DFT results

Task: estimate the r²SCAN+U result for Rb2KVF6 (P21/c).
Answer: volume of the conventional unit cell 348.4 Å³ and number of atoms in the cell 20

Q: What does r²SCAN+D3(BJ)-ATM give for Sn3GeS2Se6 (P3m1)?
A: The volume of the conventional unit cell is 298.3 Å³ and the number of atoms in the cell is 12.

Task: estimate the EAM (force field) result for MoPt2-type WPt2.
Answer: unit cell volume 96.48 Å³, number of formula units Z 2 and volume per atom 16.08 Å³

Q: What does r2SCAN meta-GGA give for K4OsO5 (C2)?
A: The unit-cell volume (Z = 2) is 363.4 Å³ and the volume per atom is 18.17 Å³.

Task: estimate the MEAM (force field) result for TiAl3-type VPt3.
Answer: volume of the conventional unit cell (Z = 2) 115.9 Å³

Task: estimate the r2SCAN meta-GGA result for Mo2CrB2 (P4/mbm).
Answer: unit cell volume 105.8 Å³ and number of atoms in the cell 10

Task: estimate the PET-MAD-S 1.6 (machine-learned potential) result for In2AlAs3 (P-3m1).
Answer: unit cell volume (Z = 1) 128.2 Å³

Q: What does r²SCAN+U give for RaCu(PO4)F (P212121)?
A: The conventional cell volume is 435.2 Å³ and the number of atoms in the cell is 32.